DFT results

Sr2PN3 in Cmce by HSE => theoretical smallest direct band-gap energy E_g,dir 3.53 eV, theoretical E_gap with SO coupling 3.39 eV
Cd₂ZnC₁₀N₄O₈H₁₄Cl₄ in No. 2 by GGA-PBEsol (remark: without LO-TO splitting) => highest Γ-point phonon frequency 3333 1/cm
Ag2Zn0.75Fe0.25SiS4 in Pc, random alloy by r²SCAN => cell volume per atom 20.8 Å^3/atom
In₂Rh₆N in No. 225 by r²SCAN => elastic tensor component C11 304 GPa, elastic tensor component C12 181 GPa, elastic tensor component C44 110 GPa
Ge₂₁Te₁₁Se₆₈ glass (at.%) by r2SCAN+rVV10 (remark: a learned potential made the glass) => clamped-ion relative permittivity 7.28, static dielectric constant ε_0 9.96
Rh₁₂Zr₂P₇ in No. 147 by r²SCAN => Zr 4d PDOS per atom integrated over occupied states 2.9, occupied Zr 4d band center relative to the Fermi level -3.10 eV, Rh 4d PDOS per atom integrated over occupied states 8.2, occupied Rh 4d band center relative to the Fermi level -3.39 eV, P 3p PDOS per atom integrated over occupied states 3.4, occupied P 3p band center relative to the Fermi level -5.68 eV
Al₈Mn₄La in No. 139, (101) surface plane, half a layer of Al termination above Al and Mn₂Al₂ by r²SCAN => WF 4.29 eV
GdTlS₂ in No. 194 by r2SCAN+rVV10 => electron effective mass for density of states calculations 0.92 m_e, conduction band effective density of states N_c at 300 K 2.2e+19 cm^-3, energy of the next same-spin conduction band above the lowest conduction band 0.19 eV, effective mass of a hole (m*_h) 0.42 m_e, effective hole mass for density of states calculations 0.45 m_e, effective density of states in the valence band at 300 K 7.7e+18 cm^-3
CoAgO₃ in No. 2 by r2SCAN+U => Ag 4d PDOS per atom integrated over occupied states 9.2, band center ε_4d − E_VBM of occupied Ag states -4.20 eV, Co 3d PDOS per atom integrated over occupied states 7.1, band center ε_3d − E_VBM of occupied Co states -2.47 eV, O 2p PDOS per atom integrated over occupied states 4.9, band center ε_2p − E_VBM of occupied O states -3.52 eV
Np₃PbCs₃S₈ in No. 166 by r2SCAN+rVV10 => V_zz at the Cs nucleus -12.4 ×10²¹ V/m², EFG asymmetry parameter η at the Cs site 0.79, Cs quadrupolar coupling constant C_Q (absolute value) 1.03 MHz, frequency of the uppermost Cs NQR line 0.205 MHz, V_zz at the Pb nucleus 0.43 ×10²¹ V/m², EFG asymmetry parameter η at the Pb site 0.00
RuInCa₂O₆ in No. 12, (111̄) surface plane by r²SCAN => surface energy per unit area 1.27 J/m^2
MgTlBr₃ in No. 62 by r2SCAN+rVV10 => cell volume per atom 28.1 Å^3/atom
Ag₂Rb₂SeTe in No. 187 by vdW-DF3-opt2 => min. optical phonon freq. at Γ (imag. as negative) 40.84 1/cm
TiPb₄O₆ in No. 9 by r²SCAN => powder SHG coefficient 6.56 pm/V, maximum SHG coefficient d for parallel pump and harmonic polarizations 14.3 pm/V, Miller δ 0.096 pm/V
HfO₂–La₂O₃–Ta₂O₅–SiO₂ glass (57.3 mol% HfO₂, 16.7 mol% La₂O₃, 16.7 mol% Ta₂O₅, 9.3 mol% SiO₂) by r2SCAN with HSE06's shift (remark: a learned potential made the glass) => theoretical E_g (Tauc) 5.13 eV, RI at 633 nm 2.049
Pb₃Ca₂O₈ in No. 166 by G0W0 with the Bethe-Salpeter equation (from r2SCAN) => G0W0-BSE energy of the first direct exciton 2.33 eV, theoretical E_b of the optical-gap exciton 0.28 eV
Sr2TeF2 in I4/mmm, N on Te's site, in the growth that favours it most by r2SCAN with HSE06 band edges => ΔH_f (E_F = E_VBM + E_g/2) 2.14 eV
Hf3Ir2Zn in Cmmm by r²SCAN => elastic tensor component C44 71.1 GPa, elastic tensor component C55 74.6 GPa, elastic tensor component C66 50.1 GPa
K2Pd(CO3)2 in C2/m by r²SCAN => theoretical smallest direct band-gap energy E_g,dir 1.16 eV
La2Ag6Zn3 in P-62m by r²SCAN => 5d-projected local density of states at the Fermi level per eV per lanthanum atom 1.49, 4f-projected local density of states at the Fermi level per eV per lanthanum atom 0.11, 4d-projected local density of states at the Fermi level per eV per silver atom 0.048, 3d-projected local density of states at the Fermi level per eV per zinc atom 0.011
ScNi₂(111)/SnO₂(100) junction, coincidence cell 3 by r2SCAN+rVV10 (remark: this method failed a lab check: work of separation) => work of separation W_sep 4.15 J/m^2
anticotunnite dimagnesium silicide, at 300 K by r²SCAN => median heat-carrier MFP 8.0 nm, median group speed of heat-conducting phonon modes 3.3 km/s, median heat-carrier lifetime 2.3 ps
NiHfP in No. 194 by r²SCAN => ΔH_f -1.15 eV/atom
BiSr₂Rb₃O₆ in No. 12 by r²SCAN => mean Bader effective charge Q_B of Rb 0.82 e, mean Bader effective charge Q_B of Sr 1.58 e, mean Bader effective charge Q_B of Bi 2.44 e, mean Bader effective charge Q_B of O -1.34 e